Simulation summary

r2SCAN+rVV10 predicts that amorphous Al0.38La0.32Hf0.3O1.65 (remark: a learned potential made the glass; this method failed its lab check; its conductivities tend to be low) has a thermal conductivity at 300 K from Allen-Feldman theory of 0.769 W/mK and a coefficient of thermal diffusivity at 300 K of 0.334 mm²/s.
r²SCAN predicts that YAgAu2Ga2 (space group P-3m1) (remark: metallic, and in good metals electrons carry most of the heat) has a κ_el at 300 K from the Wiedemann–Franz relation of 24 W/mK, a ratio of bulk to shear moduli (K/G) of 3.11, a compressional wave velocity of 3.64 km/s, a transverse sound velocity of 1.73 km/s, a Debye velocity of 1.94 km/s, a Debye temperature θ_D of 217 K and an amorphous limit of the lattice thermal conductivity of 0.55 W/mK.
r2SCAN shifted to the HSE06 gap gives Cs2BeGeO4 (space group Fddd) an absorption threshold for vertical transitions at α = 1 μm⁻¹ of 6.04 eV, a calculated blueshift of the absorption onset from the bandgap of 0.47 eV, an absorption threshold for vertical transitions at α = 10 μm⁻¹ of 6.77 eV, an α_direct at λ = 589 nm of 0.00 per μm and a η_max of an ideal 0.5 μm thick solar cell (direct transitions only) of 0.0 %.
r²SCAN gives ScW2Re2C4 (space group P-3m1) a net spin moment of 0.00 μ_B/atom.
HSE06+SOC gives conduction-band electrons in Tl3SbS3 (space group R3m) a thermoelectric power at 300 K and a carrier density of 1e+18 cm⁻³ of -470 μV/K, a thermoelectric power at 300 K and a carrier density of 1e+19 cm⁻³ of -276 μV/K, a thermoelectric power at 300 K and a carrier density of 1e+20 cm⁻³ of -112 μV/K and a thermoelectric power at 300 K and a carrier density of 1e+21 cm⁻³ of -33 μV/K.
r2SCAN+rVV10 predicts that C14H24Cu2O18 (space group P-1) has an elastic shear modulus of 12.7 GPa, an elastic modulus (E) of 32.1 GPa, a Poisson's ratio (μ) of 0.27, a density of 1.97 g/cm^3, a modulus of hydrostatic compression of 21.6 GPa and an elastic anisotropy (universal index) of 1.1.
r2SCAN+rVV10 predicts that K5AgBi2 (space group R-3m) has a splitting of the top two valence bands of 0.00 eV.
r²SCAN gives Sc5TiZn4 (space group P4/mmm) an E_f of -0.30 eV atom⁻¹.
r²SCAN predicts that the helium interstitial in TaSi4N7 (space group F-43m) has an interstitial helium binding energy of -0.10 eV, a volume change on inserting one He atom of 0.3 Å^3 and a change in total cell magnetisation on addition of one helium atom of 0.00 μB.
HSE gives the tungsten interstitial in wurtzite AlN (space group P6_3mc) (remark: further charges may be stable) a ZPL for capture of a valence-band hole (initial charge state +1) of 2.94 eV, a reorganisation energy λ for hole capture by a centre of charge +1 of 0.61 eV, a mean energy of the phonons coupled to hole capture by a centre of charge +1 of 88 meV, a classical nonradiative hole-trapping barrier (defect charge +1 before capture) of 2.21 eV and a PL FWHM (300 K, hole capture, initial charge +1) of 0.56 eV.
QSGW gives LiRuF6 (space group P312) a calculated bandgap of 6.70 eV.
r2SCAN+rVV10 gives Tl3Tb2YTe6 (space group C2/m) a splitting of the top two valence bands of 0.92 eV.